Simulation summary

r2SCAN with HSE06 band edges run on HfSiO4 with a Mo3Sr overlayer (remark: a learned potential made the glass; doubtful) finished: hole barrier = 5.158 eV